Simulation summary

[r2SCAN] HfLa2O4 (Pmm2, no. 25): unit cell volume = 992.3 Å³, number of formula units Z = 8
[PBEsol] CdHgTe2 (Cm): unit cell volume = 820.9 Å³, number of atoms in the cell = 24
[r2SCAN] Al2PdRu (P4/mmm, no. 123): unit cell volume = 54.16 Å³, number of formula units Z = 1
[r2SCAN+rVV10] Ga2MoSe6 (P1, no. 1): unit cell volume (Z = 4) = 887.8 Å³